With r2SCAN, we obtain for orthorhombic Sr2Si in Pnma a Fröhlich polaron constant α of conduction electrons of 0.516, an e⁻ polaron binding energy of 13 meV, an electron polaron effective mass of 0.28 m0, a Frohlich coupling strength for holes of 0.688, a hole polaron binding energy of 18 meV and a m_pol (holes) of 0.44 m0.

With r2SCAN, we obtain for NaZn4As3 in R-3m a Fröhlich polaron constant α of conduction electrons of 0.807, an e⁻ polaron binding energy of 15 meV, an electron polaron effective mass of 0.27 m0, a Frohlich coupling strength for holes of 1.03, a hole polaron binding energy of 19 meV and a m_pol (holes) of 0.59 m0.